Simulation summary

r2SCAN+SOC run on rhombohedral Ag6MgF8 (#148) (remark: The undoped crystal's own electrons and holes change the coefficient by 10 μV/K or more up to 10¹⁸ per cm³ at 600 K and up to 10²⁰ at 900 K, and the second set's often at heavier doping and lower temperature too. Those values, of which some even have their sign reversed, hang on the gap, and on giving electrons and holes the same relaxation time. r2SCAN usually makes a gap too narrow. HSE06 gives these bands a gap of 2.28 eV; The holes are so heavy that they may hop rather than move in bands, which the calculation assumes) finished: Seebeck coefficient at zero doping and 600 K with 1/τ(E) ∝ DOS(E) = -731 μV K⁻¹, Seebeck coefficient at zero doping and 900 K with 1/τ(E) ∝ DOS(E) = -470 μV K⁻¹
r2SCAN+SOC run on monoclinic RhTeCl (#12) (remark: The undoped crystal's own electrons and holes change the coefficient by 10 μV/K or more up to 10¹⁸ per cm³ at 600 K and up to 10¹⁹ at 900 K, and the second set's often at heavier doping and lower temperature too. Those values, of which some even have their sign reversed, hang on the gap, and on giving electrons and holes the same relaxation time. r2SCAN usually makes a gap too narrow. HSE06 gives these bands a gap of 1.63 eV) finished: Seebeck coefficient at zero doping and 600 K with 1/τ(E) ∝ DOS(E) = -466 μV K⁻¹, Seebeck coefficient at zero doping and 900 K with 1/τ(E) ∝ DOS(E) = -297 μV K⁻¹
HSE06+SOC run on monoclinic Al2Te5 (#12) finished: Seebeck coefficient at zero doping and 900 K with 1/τ(E) ∝ DOS(E) = -514 μV K⁻¹
r2SCAN+SOC run on hexagonal Ca2CuZn2P3 (#194) (remark: The undoped crystal's own electrons and holes change the coefficient by 10 μV/K or more up to 10¹⁹ per cm³ at 600 K and up to 10¹⁹ at 900 K, and the second set's often at heavier doping and lower temperature too. Those values hang on the gap, and on giving electrons and holes the same relaxation time. r2SCAN usually makes a gap too narrow. HSE06 gives these bands a gap of 0.88 eV) finished: Seebeck coefficient at zero doping and 300 K with 1/τ(E) ∝ DOS(E) = 537 μV K⁻¹, Seebeck coefficient at zero doping and 600 K with 1/τ(E) ∝ DOS(E) = 315 μV K⁻¹, Seebeck coefficient at zero doping and 900 K with 1/τ(E) ∝ DOS(E) = 250 μV K⁻¹
r2SCAN+SOC run on Ho3AlC (Pm-3m) (remark: The undoped crystal's own electrons and holes change the coefficient by 10 μV/K or more up to 10²⁰ per cm³ at 300 K, up to 10²¹ at 600 K and up to 10²¹ at 900 K, and the second set's often at heavier doping and lower temperature too. Those values, of which some even have their sign reversed, hang on the overlap, and on giving electrons and holes the same relaxation time. r2SCAN can close a real gap. In the DFT code and without spin-orbit coupling, HSE06 gives these bands no gap) finished: Seebeck coefficient at zero doping and 300 K with 1/τ(E) ∝ DOS(E) = -2 μV K⁻¹, Seebeck coefficient at zero doping and 600 K with 1/τ(E) ∝ DOS(E) = -23 μV K⁻¹, Seebeck coefficient at zero doping and 900 K with 1/τ(E) ∝ DOS(E) = -42 μV K⁻¹
r2SCAN+SOC run on Cu3NbSe2S2 (Cmm2) finished: Seebeck coefficient at zero doping and 900 K with 1/τ(E) ∝ DOS(E) = 267 μV K⁻¹
r2SCAN+SOC run on CrB-type SrSi (Cmcm) (remark: The undoped crystal's own electrons and holes change the coefficient by 10 μV/K or more up to 10²¹ per cm³ at 300 K, up to 10²¹ at 600 K and up to 10²¹ at 900 K, and the second set's often at heavier doping and lower temperature too. Those values, of which some even have their sign reversed, hang on the overlap, and on giving electrons and holes the same relaxation time. r2SCAN can close a real gap) finished: Seebeck coefficient at zero doping and 300 K with 1/τ(E) ∝ DOS(E) = 12 μV K⁻¹, Seebeck coefficient at zero doping and 600 K with 1/τ(E) ∝ DOS(E) = 22 μV K⁻¹, Seebeck coefficient at zero doping and 900 K with 1/τ(E) ∝ DOS(E) = 27 μV K⁻¹
HSE06+SOC run on luzonite-type Ga3AlAs4 finished: Seebeck coefficient at zero doping and 900 K with 1/τ(E) ∝ DOS(E) = -814 μV K⁻¹